Simulation summary

| crystal | symmetry | theory | remark | result |
|---|---|---|---|---|
| tetragonal F₂In₃N₅Zn₄ | #119 | r2SCAN+rVV10 | - | unit cell volume (Z = 2) 385.8 Å³ |
| K2BaCd2Te4 | C2/m | SevenNet-0 (machine-learned potential) | - | volume of the conventional unit cell (18 atoms) 715.7 Å³ |
| orthorhombic SSeSi₄Te₂Zr₄ | #39 | MACE-MPA-0 (machine-learned potential) | doubtful: it relaxed to a cell whose proportions differ from the given one's by over 8% | volume of the conventional unit cell 1004 Å³; number of formula units Z 4 |
| hexagonal AgC₂Hf₄S | #187 | HSE03 | - | cell volume V (8 atoms) 127.4 Å³ |
| orthorhombic Ga₄NiPdY₂ | #38 | r²SCAN | - | unit cell volume 283.5 Å³; number of formula units Z 2 |
| In2AlGaPAs3 | Pmm2 | PET-OMat-S (machine-learned potential) | - | cell volume (8 atoms) 205.7 Å³; volume per atom 25.71 Å³ |
| rhombohedral SeSn₃Te₄Zn₂ | #160 | PET-OMat-S (machine-learned potential) | - | volume of the unit cell (hexagonal axes) 902.5 Å³; number of atoms in the cell 30 |
| cubic FeHfLa₂S₆ | #225 | LDA | - | unit cell volume (Z = 4) 768.9 Å³ |
| tetragonal AsFeSY | #129 | SevenNet-l3i5 (machine-learned potential) | doubtful: it relaxed to a cell whose proportions differ from the given one's by over 8% | cell volume V (8 atoms) 146.5 Å³ |
| tetragonal AgAl₂AuSe₄ | #82 | HISS+SOC | - | unit cell volume (Z = 2) 386.8 Å³; volume per atom 24.18 Å³ |
| rocksalt CsF | - | revPBE | - | volume of the unit cell (Z = 4) 248.2 Å³; volume per atom 31.03 Å³ |
| K2Sc6S9 | P-31m | r²SCAN | - | unit-cell volume 378.9 Å³; number of formula units Z 1; volume per atom 22.29 Å³ |